Computed values

| compound | symmetry | system | functional | remark | result |
|---|---|---|---|---|---|
| PdAg5 | Cmmm | +0.8% biaxial strain in the (100) plane | PET-MAD-S 1.6 (machine-learned potential) | - | softest optical mode frequency at q = 0 (negative if unstable) 84.89 cm⁻¹ |
| MgAgAs | No. 216 | - | GGA-PBEsol | - | formation energy from the elements -0.3 eV per atom |
| Y2Ir3AuSi4 | P-4m2 | - | r²SCAN | - | bulk modulus 174 GPa |
| VMn4Co10Ga5 | No. 166 | - | r²SCAN | - | magnetic moment per atom 0.0 μB per atom |
| Sc3PtAl3Si2 | P-62m | - | r²SCAN | - | cell volume per atom 17 A^3/atom |
| AsF4 | No. 1 | - | r2SCAN+D3(BJ) | - | cell volume per atom 14 A^3/atom |
| SrSn3 | P4mm | - | r²SCAN | - | absorption cross section per unit volume of a small sphere in water from 400 to 700 nm 13 μm²/μm³; absorption cross section per unit volume of a small sphere in water from 700 to 1350 nm 3.0 μm²/μm³ |
| HfGa2Ge | No. 139 | - | r²SCAN | - | EFG asymmetry (Ge) 0.00; abs(CQ) for Ge 97.4 MHz; highest NQR transition frequency for Ge 16.2 MHz |
| MnCoRh4Ga2 | No. 123 | - | r²SCAN | - | absorption cross section per unit volume of a small sphere in water from 400 to 700 nm 13 μm²/μm³; absorption cross section per unit volume of a small sphere in water from 700 to 1350 nm 3.9 μm²/μm³ |
| C28H26Si2 | P-1 | - | DFT-LDA | doubtful: it includes the strain energy of another functional's geometry | formation energy from the elements 0.0 eV per atom |
| monoclinic ZrO2 | - | La_{Zr}–Al_{Zr} | HSE | the host may rearrange around Al_Zr–La_Zr(0); shallow levels aren't counted | most positive stable charge state 0 e |
| Zr3Au5 | No. 123 | - | r²SCAN | - | interband part of Im ε(ω) at a photon energy of 3 eV 12; interband part of Im ε(ω) at a photon energy of 5 eV 12 |
| BiMoO4 | Pnc2 | - | r2SCAN+U and HSE06 | - | second-order elastic constant C44 31.7 GPa; second-order elastic constant C55 25.8 GPa; second-order elastic constant C66 81.1 GPa |
| KSmS2 | R-3m | - | r2SCAN+rVV10 | - | second-order elastic constant C11 98.9 GPa; second-order elastic constant C12 26.5 GPa; second-order elastic constant C13 26.7 GPa; second-order elastic constant C33 72.6 GPa; second-order elastic constant C44 30.2 GPa; second-order elastic constant C14 10.5 GPa |
| BeCd3Se4 | I-42m | - | mBJ | - | calculated energy band gap 2.3 eV |
| Cs2SnSbH | No. 11 | - | r2SCAN+rVV10 shifted to the HSE06 gap | - | n∞ 2.56; high-frequency dielectric constant ε∞ 6.57; n at 589 nm 3.19; static electronic birefringence 0.569; Δn at 589 nm 1.380; direct absorption onset at α = 1 μm⁻¹ 1.44 eV |
| LaY3Mg2 | No. 123 | - | r²SCAN | - | magnetic moment per atom 0.1 μB per atom |
| LaSbO4 | No. 60 | temperature: 300 | HSE | - | κL along the highest-κL direction (BTE, HSE06, 300 K) 4.25 W/m·K; Tr(κL)/3 of the isotope-pure crystal at 300 K from the phonon Boltzmann equation with HSE06 3.53 W/m·K; proportion of heat-carrying phonon scattering due to 4-phonon interactions at 300 K (Peierls-Boltzmann equation, HSE06 hybrid functional) 4.6 %; phonon mean-free-path at a normalised accumulated thermal conductivity of 0.5 at 300 K (Peierls–Boltzmann equation, HSE06) 15.7 nm; HSE06 lattice thermal conductivity in the a direction at 300 K from the phonon BTE 3.86 W/m·K; lattice thermal conductivity along the b axis at 300 K from the Boltzmann transport equation with HSE06 2.44 W/m·K |
| Cs4RuO4 | C2/m | (010) surface, 13.2 Å film | BEEF-vdW | - | surface electron affinity 2.7 eV |
| double perovskite Sr2CaWO6 | No. 14 | Li_{Sr}, in the growth regime where the defect forms most readily | r2SCAN with HSE06 band edges | - | formation energy with the Fermi level at midgap 0.96 eV |
| Li3WO4 | No. 2 | - | r2SCAN+U | - | energy offset between the first and second valence bands 1.96 eV |
| Ti2Pd2SiGe | No. 11 | at 8 gigapascals | GGA-PBEsol | - | cell volume per atom 14 A^3/atom |
| Ce3Ru4Al12 | No. 194 | V_{Ce}×, cerium chemical potential at its upper limit | r²SCAN | - | ΔEf 3.0 eV |
| W5Cr | Cmmm | - | r²SCAN | - | real part ε1 of the complex permittivity for 633 nm light 3.2; imaginary part of the dielectric function at 633 nm 24 |
| cubic perovskite CsHgF3 | Pm-3m | -1.2% biaxial strain in the (111) plane | GW (G0W0 from PBE) | - | calculated energy band gap 2.4 eV |
| OsSbTe | P21/c | electrons | HSE06+SOC | - | thermoelectric power (TEP) at 600 K with doping of 1e+18 per cubic centimetre -670 μV/K; thermoelectric power (TEP) at 600 K with doping of 1e+19 per cubic centimetre -473 μV/K; thermoelectric power (TEP) at 600 K with doping of 1e+20 per cubic centimetre -284 μV/K; thermoelectric power (TEP) at 600 K with doping of 1e+21 per cubic centimetre -143 μV/K |
| MoIr2 | No. 63 | - | SevenNet-l3i5 (machine-learned potential) | - | cell volume per atom 15 A^3/atom |
| YAg3Zn2 | No. 194 | - | r²SCAN | - | real part ε1 of the complex permittivity for 633 nm light -15; imaginary part of the dielectric function at 633 nm 10 |
| Ba2CaPt4Ga3 | P-4m2 | - | r²SCAN | - | interband part of Im ε(ω) at a photon energy of 0.5 eV 69; interband part of Im ε(ω) at a photon energy of 0.75 eV 48; interband part of Im ε(ω) at a photon energy of 1 eV 20; interband part of Im ε(ω) at a photon energy of 1.25 eV 19; interband part of Im ε(ω) at a photon energy of 1.5 eV 18; interband part of Im ε(ω) at a photon energy of 2 eV 12 |
| Ti4V3Mn5 | No. 38 | - | r²SCAN | - | second-order elastic constant C11 235 GPa; second-order elastic constant C12 41.0 GPa; second-order elastic constant C13 72.9 GPa; second-order elastic constant C22 232 GPa; second-order elastic constant C23 38.5 GPa; second-order elastic constant C33 220 GPa |
| SmOF | R-3m | Cl on O's site, in the growth that favours it most | r2SCAN with HSE06 band edges | - | energy of formation for net charge +1 with the electron chemical potential at the VBM -2.48 eV; energy of formation for net charge -1 with the electron chemical potential at the VBM 8.23 eV |
| Fe3Co5 | No. 229 | - | r²SCAN | - | occupation n_3d per Fe atom 6.7; occupied Fe 3d band centre relative to EF -3.46 eV; occupation n_3d per Co atom 7.7; occupied Co 3d band centre relative to EF -3.12 eV |